crystal	space group	method	remark	result
LaCdGa3	F222	DFT (r2SCAN)	-	volume of the unit cell 428.1 Å³; number of formula units Z 4
antimony(III) iodide	No. 12	r2SCAN+rVV10	-	volume of the unit cell (Z = 4) 662.6 Å³
AlNiP	No. 187	SevenNet-0 (machine-learned potential)	-	volume of the unit cell 41.22 Å³; number of atoms in the cell 3; volume per atom 13.74 Å³
ScSi2TaO8	No. 119	PET-OMAD-S (machine-learned potential)	-	volume of the unit cell 248.7 Å³; number of formula units Z 2
HfTaAg	No. 129	MACE-MPA-0 (machine-learned potential)	-	volume of the unit cell (6 atoms) 114.5 Å³
FePt4PdAs	No. 123	SevenNet-0 (machine-learned potential)	-	volume of the unit cell 110.6 Å³; number of atoms in the cell 7
ScHf2Ti6N11	No. 2	DFT (r2SCAN)	-	volume of the unit cell (Z = 1) 220.6 Å³
MgHg3S4	No. 160	PET-OMAD-S (machine-learned potential)	-	volume of the unit cell (hexagonal axes) 590.0 Å³; number of formula units Z 3
MgHfCd2	No. 123	PET-OMat-S (machine-learned potential)	-	volume of the unit cell 84.97 Å³; number of atoms in the cell 4
UZnGa	No. 194	DFT (r2SCAN)	doubtful	volume of the unit cell 111.8 Å³; number of formula units Z 2; volume per atom 18.63 Å³
epsilon-copper(I) antimonide	-	DFT (r2SCAN)	-	volume of the unit cell 117.4 Å³; number of atoms in the cell 8
Ac2MgZn3Ge4	No. 115	r2SCAN+rVV10	-	volume of the unit cell 213.7 Å³; number of formula units Z 1